Within r2SCAN+rVV10 with the gap of HSE06, with independent particles, AlSe3Si in P-31m is found to have a max. principal optical refractive index extrapolated to zero photon energy of 2.81 and a Wemple–DiDomenico oscillator energy of 5.4 eV.